## CdZnSe2 [Pmn21], cadmium on the zinc site (Cd_Zn), in the growth limit that most favours this defect
r2SCAN+rVV10 with HSE06 band edges results
formation energy with Fermi level at valence band top (charge 0): 0.01 eV

## Ba5Te3SSe [Cm], +3.6% shear strain between [001] and [010]
PET-OMAD-S (machine-learned potential) results
lowest optical phonon at the zone centre (negative if imaginary): 43.76 cm⁻¹

## BaGa2Al4 [Cmmm]
r²SCAN results
lattice constant a: 4.489 Å
lattice constant b: 14.84 Å
lattice constant c: 4.442 Å
density: 4.320 g/cm³
mean distance to the nearest neighbour: 2.759 Å
shortest distance between two atoms: 2.636 Å

## Sc5FeZn4 [P4/mmm], cadmium atom occupying a zinc lattice site (Cd_Zn) (next to 8 Sc and 6 Zn), 1 out of 16
LDA results
density of states within about 0.4 eV of the Fermi level: 0.892 states/eV per atom

## elpasolite Cs2LiCeBr6
r2SCAN+U results
field gradient Vzz (Cs): 0.00 ×10²¹ V/m²
field gradient Vzz (Li): 0.00 ×10²¹ V/m²
field gradient Vzz (Ce): 0.00 ×10²¹ V/m²
field gradient Vzz (Br): 7.30 ×10²¹ V/m²
field gradient's asymmetry (Br): 0.00
quadrupole coupling size (Br): 54.5 MHz

## Ti2RhPt5 [Pbam]
r²SCAN results
mean Bader basin volume (Ti): 8.8 Å³
mean Bader basin volume (Rh): 15.0 Å³
mean Bader basin volume (Pt): 17.2 Å³

## non-crystalline Si-Mg-Y-O (cation ratio Si:Mg:Y = 73:15:12)
r2SCAN+rVV10 results
remark: a learned potential made the glass
harmonic heat capacity (500 K): 0.883 J/(g K)
harmonic heat capacity (600 K): 0.935 J/(g K)

## Ba3Sc2O6 [I4/mmm]
r²SCAN results
density: 5.38 g/cm³
energy above competing phases: -11 meV/atom
cohesive energy: 6.16 eV/atom